DFT results

AlPdSrBa (space group R3m, no. 160)
functional: r2SCAN+rVV10
fractional change in magnetic moment per fractional change in volume: -4.31
bulk modulus B: 18.0 GPa

CoMnSi₂ (space group P4/mmm, no. 123)
functional: r²SCAN
fractional change in magnetic moment per fractional change in volume: 6.19
bulk modulus B: 251 GPa

RhFe₄Mo (space group F4̄3m, no. 216)
functional: r²SCAN
fractional change in magnetic moment per fractional change in volume: 1.13
bulk modulus B: 192 GPa

Rh₅FeSc₂B₂ (space group P4/mbm, no. 127)
functional: r²SCAN
fractional change in magnetic moment per fractional change in volume: 0.41
bulk modulus B: 213 GPa

Ga₂Ir₂CoMn₂V (space group P4̄m2, no. 115)
functional: r²SCAN
fractional change in magnetic moment per fractional change in volume: 0.91
bulk modulus B: 183 GPa

Ni9InAl2 (space group P4/mmm)
functional: r²SCAN
fractional change in magnetic moment per fractional change in volume: 1.12
bulk modulus B: 191 GPa

MnScGe₂ (space group Pbam, no. 55)
functional: r²SCAN
fractional change in magnetic moment per fractional change in volume: 1.27
bulk modulus B: 80.7 GPa

Ni₂Co₃ (space group P4/mmm, no. 123)
functional: r²SCAN
fractional change in magnetic moment per fractional change in volume: 0.49
bulk modulus B: 217 GPa